First-principles data

formula & symmetry & functional & isochoric heat capacity (50 K) [J/(mol K)] & isochoric heat capacity (100 K) [J/(mol K)] & isochoric heat capacity (200 K) [J/(mol K)] & isochoric heat capacity (298 K) [J/(mol K)] & isochoric heat capacity (600 K) [J/(mol K)] & isochoric heat capacity (1000 K) [J/(mol K)] \\
\hline
olivine LiNiAsO4 & - & r2SCAN+U & 14.0 & 49.7 & 100.8 & 128.1 & 158.9 & 168.7 \\
X1-Er2SiO5 & - & r²SCAN & 24.8 & 62.4 & 114.4 & 144.0 & 180.0 & 192.0 \\
CuAu-type CuInSe2 & - & r2SCAN+rVV10 & 39.2 & 70.8 & 90.8 & 95.6 & 98.8 & 99.2 \\
cubic NbNiGa & F-43m, no. 216 & r²SCAN & 11.1 & 38.4 & 62.1 & 68.7 & 73.2 & 74.1 \\